Computed values

compound & space group & theory & result \\
\hline
Ba2Ca4Rh & I4/mmm & DFT (r2SCAN) & cell volume V 661.9 Å³; number of atoms in the cell 14 \\
ordered VTa₀.₅Nb₀.₅C₂ & P2/m & r2SCAN+SOC & cell volume V 80.72 Å³; number of atoms in the cell 8; volume per atom 10.09 Å³ \\
RaNiSi & Pnma & DFT (r2SCAN) & cell volume V 314.6 Å³; number of formula units Z 4; volume per atom 26.22 Å³ \\
Hf₃Zr₂N₅ (hafnium zirconium nitride) & Immm & PET-OMAD-S (machine-learned potential) & cell volume V 230.7 Å³; number of formula units Z 2; volume per atom 11.53 Å³ \\
Y2CdP2Br2 & R3m & DFT (PBE) & cell volume V (hexagonal axes) 1260 Å³; number of formula units Z 6 \\
PbZnS2 & P-6m2 & rev-vdW-DF2 & cell volume V (8 atoms) 226.6 Å³; volume per atom 28.33 Å³ \\
BeCo(SeO₃)₂ & P2₁ & r2SCAN+U & cell volume V 237.0 Å³; number of atoms in the cell 20; volume per atom 11.85 Å³ \\
chalcopyrite silver aluminium sulfide & - & DFT (LDA) & cell volume V (Z = 4) 325.2 Å³; volume per atom 20.33 Å³ \\
SrMoSbO₆ & P3̄1c & r2SCAN+U & cell volume V (Z = 2) 259.7 Å³ \\
ordered Ge₀.₃₇₅Sn₀.₃₇₅Si₀.₂₅ & Cm & vdW-DF2 & cell volume V 514.2 Å³; number of atoms in the cell 16; volume per atom 32.14 Å³ \\
GaAl2N2Sb & P21 & DFT (PBEsol) & cell volume V 178.0 Å³; number of formula units Z 2 \\
B1 lanthanum phosphide & - & hybrid DFT (HSE06) & cell volume V 221.9 Å³; number of atoms in the cell 8; volume per atom 27.74 Å³ \\